DFT results

Within r2SCAN meta-GGA, the (100) surface of Fe4As5Se3 [P1] (slab: large) is found to have a meta-GGA (r2SCAN) adsorption energy for *H of 0.03 eV, a meta-GGA (r2SCAN) adsorption energy for *O of 0.98 eV and a r2SCAN adsorption energy of H relative to that of O of -0.96 eV.